Simulation summary

GaGeS (R-3m); r2SCAN+SOC (remark: The undoped crystal's own electrons and holes change the coefficient by 10 μV/K or more up to 10¹⁸ per cm³ at 600 K and up to 10¹⁹ at 900 K, and the second set's often at heavier doping and lower temperature too. Those values, of which some even have their sign reversed, hang on the gap, and on giving electrons and holes the same relaxation time. r2SCAN usually makes a gap too narrow. HSE06 gives these bands a gap of 0.67 eV); intrinsic carrier concentration at 300 K: 8.9e+15 cm⁻³; intrinsic carrier concentration at 600 K: 5.9e+17 cm⁻³; intrinsic carrier concentration at 900 K: 3.3e+18 cm⁻³
B2AsP (I-42d); r2SCAN+SOC; intrinsic carrier concentration at 600 K: 1.4e+14 cm⁻³; intrinsic carrier concentration at 900 K: 2.2e+16 cm⁻³
Sr2Mg2As3 (C2/m); r2SCAN+SOC (remark: The undoped crystal's own electrons and holes change the coefficient by 10 μV/K or more up to 10¹⁸ per cm³ at 600 K and up to 10¹⁹ at 900 K, and the second set's often at heavier doping and lower temperature too. Those values hang on the gap, and on giving electrons and holes the same relaxation time. r2SCAN usually makes a gap too narrow. HSE06 gives these bands a gap of 1.00 eV); intrinsic carrier concentration at 600 K: 1.1e+17 cm⁻³; intrinsic carrier concentration at 900 K: 2e+18 cm⁻³
CaYCuTe2Se (Cmcm, #63); r2SCAN+SOC (remark: The undoped crystal's own electrons and holes change the coefficient by 10 μV/K or more up to 10¹⁹ per cm³ at 900 K, and the second set's often at heavier doping and lower temperature too. Those values hang on the gap, and on giving electrons and holes the same relaxation time. r2SCAN usually makes a gap too narrow. HSE06 gives these bands a gap of 1.01 eV); intrinsic carrier concentration at 600 K: 4.5e+16 cm⁻³; intrinsic carrier concentration at 900 K: 8.6e+17 cm⁻³
Ca2Bi2Se5 (P-3m1, #164); r2SCAN+SOC (remark: The undoped crystal's own electrons and holes change the coefficient by 10 μV/K or more up to 10¹⁸ per cm³ at 600 K and up to 10¹⁹ at 900 K, and the second set's often at heavier doping and lower temperature too. Those values, of which some even have their sign reversed, hang on the gap, and on giving electrons and holes the same relaxation time. r2SCAN usually makes a gap too narrow. HSE06 gives these bands a gap of 0.72 eV); intrinsic carrier concentration at 300 K: 2.3e+14 cm⁻³; intrinsic carrier concentration at 600 K: 1.5e+17 cm⁻³; intrinsic carrier concentration at 900 K: 1.8e+18 cm⁻³
Ba2Pd(PO4)2 (C2/m, #12); r2SCAN+SOC (remark: The holes are so heavy that they may hop rather than move in bands, which the calculation assumes); intrinsic carrier concentration at 900 K: 9.3e+15 cm⁻³
Ba2In2O5 (P4/mmm); r2SCAN+SOC (remark: The undoped crystal's own electrons and holes change the coefficient by 10 μV/K or more up to 10¹⁸ per cm³ at 600 K and up to 10¹⁹ at 900 K, and the second set's often at heavier doping and lower temperature too. Those values, of which some even have their sign reversed, hang on the gap, and on giving electrons and holes the same relaxation time. r2SCAN usually makes a gap too narrow. HSE06 gives these bands a gap of 1.45 eV); intrinsic carrier concentration at 600 K: 4.2e+16 cm⁻³; intrinsic carrier concentration at 900 K: 8.5e+17 cm⁻³
SrYCuSe3 (Cmcm, #63); r2SCAN+SOC; intrinsic carrier concentration at 600 K: 1.8e+14 cm⁻³; intrinsic carrier concentration at 900 K: 2.7e+16 cm⁻³